Calculated properties

In3AlSb2As2 (R3m, #160), +1.2% (0001) biaxial strain
functional: r2SCAN
strain normal to the (0001) plane: -0.662 %

MgZrN2 (R-3m, #166), +1% (0001) biaxial strain
functional: r2SCAN
strain normal to the (0001) plane: -0.370 %

BaMgOPo (P63mc, #186), +3% (0001) biaxial strain
functional: HSE06
strain normal to the (0001) plane: -2.010 %